Calculated properties

compound & space group & theory & remark & result \\
\hline
Mg2CrAsSe & P4/nmm & r2SCAN+rVV10 & - & net moment 0.00 μB per formula unit \\
Er$_{2}$Mg$_{3}$Sb$_{4}$ & P$\bar{3}$m1, No. 164 & r²SCAN & 4f moments left out & total spin moment 0.00 μB/formula unit \\
Mg4Ag11Be & Pm-3m & r²SCAN & - & total spin moment per formula unit 0.00 μB \\
CoPt & C2/m, No. 12 & r²SCAN & - & magnetic moment 2.4 μB/formula unit \\